Simulation summary

[DFT-PBEsol] Hg3 Pb2 Te5 (space group I-4m2): cell volume = 780.9 Å³, number of atoms in the cell = 20
[DFT-PBEsol] Ni1 W1 (space group P4/mmm): cell volume = 25.93 Å³, number of formula units Z = 1
[AM05] Ni2 Ta5 Ti1 (space group P-4m2): cell volume = 125.3 Å³, number of formula units Z = 1
[r2SCAN+U] Li3 Mn1 O6 Sc1 Ti1 (space group C2): cell volume (24 atoms) = 234.2 Å³
[MACE-MPA-0 (machine-learned potential)] Mo1 Si6 Ta2 (space group I4/mmm): cell volume = 254.2 Å³, number of formula units Z = 2
[DFT-PBEsol] HgZnTe2 (space group P3m1): cell volume = 124.7 Å³, number of formula units Z = 1, volume per atom = 31.19 Å³
[r2SCAN+U] Co1 Cr1 O12 V4 (space group P1): cell volume (18 atoms) = 236.5 Å³, volume per atom = 13.14 Å³
[PET-MAD-S 1.6 (machine-learned potential)] Ba2Ag4CuGe3 (space group P-4m2): cell volume (10 atoms) = 227.0 Å³